First-principles data

r²SCAN+rVV10 run on amorphous Ti38Zr30Nb19Si13 oxide (remark: a learned potential made the glass) finished: Cahill–Pohl κ_min at 300 K = 1.0 W/(m K), glass-limit thermal conductivity from Cahill's formula for T ≫ Θ_D = 1.2 W/(m K), longitudinal wave velocity = 5.57 km s⁻¹, transverse sound velocity v_t = 3.00 km s⁻¹
r²SCAN+rVV10 run on BiAgMg (F4̄3m, No. 216) finished: E_form = -0.13 eV/atom
HSE06 + spin-orbit coupling run on AlSb/InₓAl₁₋ₓSb (x = 0.3125) heterojunction (substrate: Al₀.₃₇₅Ga₀.₆₂₅Sb(001)) finished: conduction band offset E_c(In₀.₃₁₂₅Al₀.₆₈₇₅Sb) − E_c(AlSb) = -0.001 eV, valence band offset E_v(AlSb) − E_v(In₀.₃₁₂₅Al₀.₆₈₇₅Sb) = -0.236 eV, computed E_g(AlSb) = 1.489 eV, computed E_g(In₀.₃₁₂₅Al₀.₆₈₇₅Sb) = 1.253 eV
DFT-r2SCAN run on V₃B₂ (P4/mbm, No. 127), substitutional Pb impurity at the vanadium site (6-fold site), on 1 of 18 sublattice sites finished: lattice parameter along the a axis = 5.758 Å, c = 3.063 Å, ⟨d⟩ from the doped site to its 6 NNs = 2.464 Å, change in cell volume per atom = 3.950 %
r²SCAN + spin-orbit coupling run on BiY₂K₃O₆ (C2/m, No. 12) finished: valence-band spin-splitting energy = 0.00 meV, valence-band spin-splitting strength α_v = 0.00 eV Å, conduction-electron spin splitting = 0.00 meV, conduction-band spin-splitting coefficient α = 0.00 eV Å
HSE06 + spin-orbit coupling run on SnPO₄F (Pnma, No. 62), hole carriers finished: thermopower S with 1e+18 carriers/cm³ at 900 K = 822 uV/K, thermopower S with 1e+19 carriers/cm³ at 900 K = 624 uV/K, thermopower S with 1e+20 carriers/cm³ at 900 K = 426 uV/K, thermopower S with 1e+21 carriers/cm³ at 900 K = 225 uV/K
r²SCAN's bands fitted to HSE06's (with spin-orbit coupling) run on InGaO3 (R-3), temperature: 300, bands: hse06, carriers: electrons, doping: 19 finished: band gap used in the calculation (HSE06 with spin-orbit coupling) = 3.42 eV
r²SCAN + spin-orbit coupling run on UTl₄O₅ (I4/m, No. 87) finished: valence-band spin-splitting energy = 0.00 meV, valence-band spin-splitting strength α_v = 0.00 eV Å, conduction-electron spin splitting = 0.00 meV, conduction-band spin-splitting coefficient α = 0.00 eV Å
rVV10 run on SnZr₂Se₃Te₃ (P3m1, No. 156) finished: Voigt–Reuss–Hill shear modulus = 13.39 GPa, isotropic Young's modulus in the Voigt–Reuss–Hill (VRH) scheme = 34.97 GPa, elastic constant C11 = 76.12 GPa, elastic constant C12 = 23.81 GPa, elastic constant C13 = 12.19 GPa, elastic constant C33 = 39.51 GPa
DFT-r2SCAN run on MgNi3Si2 (P63/mmc) finished: cell volume per atom = 12.2 Å³/atom
LDA+U run on KBiSn2O6 (R3) finished: m_h* (harmonic average over directions) = 1.850 m_e
r²SCAN+rVV10 run on GeNbS3 (Pnma) finished: interband ε_2 at 0.5 eV = 5.4, interband ε_2 at 0.75 eV = 4.3, interband ε_2 at 1 eV = 6.4, interband ε_2 at 1.25 eV = 16, interband ε_2 at 1.5 eV = 13, interband ε_2 at 2 eV = 7.6
TM run on SnGaAlMgAs₄ (I4̄, No. 82) finished: E_form = -0.31 eV/atom
HISS run on SrSi2-type BaSi₂ finished: computed energy band gap = 0.50 eV [lab value: BaSi2 (orthorhombic BaSi2 type, Pnma): band gap 1.3 eV (300 K, indirect)]
r²SCAN with HSE06 band edges run on Al₂Ba₂O₅ (Imma, No. 74), substitutional Cr impurity at the Al site, Wyckoff position 4e at (0, 0.25, 0.07) (remark: The perfect crystal gains by a distortion that a defect or a carrier set off in another calculation, so it is probably unstable at 0 K, and these numbers are for the undistorted form) finished: (3+/2+) charge transition level above the VBM = 0.26 eV, (3+/2+) charge transition level below the CBM = 3.90 eV, (2+/+) charge transition level above the VBM = 1.49 eV, (2+/+) charge transition level below the CBM = 2.67 eV, (+/0) charge transition level above the VBM = 2.28 eV, (+/0) charge transition level below the CBM = 1.89 eV
DFT-HSE06 run on Y2C2Se (P-1), B substituting for C (site 2 of 2), 1 in 12 finished: DOS near E_F (about ±0.4 eV) = 0.202 states/eV per atom
DFT-HSE06 run on TaPaCdO₆ (P3̄1c, No. 163) finished: computed energy band gap = 4.78 eV
DFT-r2SCAN run on Sc4TiRh5 (P4/mmm) finished: ρλ product along the least favorable axis = 16.1 ×10⁻¹⁶ Ω m²
vdW-DF3-opt1 run on PbBaNCl (Pmm2, No. 25) finished: DOS near E_F (about ±0.2 eV) = 0.272 states/eV per atom, average Fermi velocity = 3.956 10⁵ m/s
r²SCAN+rVV10 run on delafossite PtCoO₂(011̄2)/trigonal MgCl₂(0001) interface (remark: this method failed a lab check: work of separation) finished: interfacial work of separation = 0.330 J m-2
DFT-r2SCAN run on PtBa₂O₂F₂ (I4/mmm, No. 139), -2.4% (110) biaxial strain finished: out-of-plane strain normal to (110) = 2.045 %
PET-MAD-S 1.6 (machine-learned potential) run on RuMo2Al (Ama2) finished: lowest Γ-point phonon frequency excluding acoustic modes (imaginary reported as negative) = 121.2 cm^-1
DFT-r2SCAN run on Mo₃W (Immm, No. 71) finished: optical absorption per unit volume of a small spherical particle in water between 400 and 700 nm = 9.1 μm²/μm³, optical absorption per unit volume of a small spherical particle in water between 700 and 1350 nm = 4.9 μm²/μm³
r²SCAN+rVV10 run on La₂LiRbS₄ (Cmcm, No. 63) finished: 4p orbital population per Rb atom (occupied states) = 6.0, occupied Rb 4p band center relative to the valence band maximum = -9.56 eV, 5d orbital population per La atom (occupied states) = 1.8, 4f orbital population per La atom (occupied states) = 0.2, occupied La 4f band center relative to the valence band maximum = -0.78 eV, 3p orbital population per S atom (occupied states) = 4.9